DFT results

At the PET-MAD-S 1.6 (machine-learned potential) level, Rh2Al3 [No. 139] shows a cell volume (10 atoms) of 137.5 Å³.

At the r2SCAN level, AgCd2AlTe4 [No. 121] shows a cell volume of 526.6 Å³ and a number of atoms in the cell of 16.